Calculated properties

Sc4W2Ga3C3 in C2/c, no. 15 by r2SCAN → calculated band gap with spin-orbit coupling 0.00 eV